Calculated properties

PBE+D3(BJ) gives 2H delafossite CuGaO₂ a cell volume (8 atoms) of 89.29 Å³. MS1 predicts that TaNb₂N₃ (space group P4/mmm, no. 123) has a cell volume (6 atoms) of 75.94 Å³ and a volume per atom of 12.66 Å³. r²SCAN+rVV10 gives Ca₂PBr (space group R3̄m, no. 166) a cell volume (hexagonal axes, Z = 3) of 320.0 Å³ and a volume per atom of 26.67 Å³. mBEEF gives BaCoIrO6 (space group P312) a cell volume (Z = 1) of 126.9 Å³ and a volume per atom of 14.10 Å³.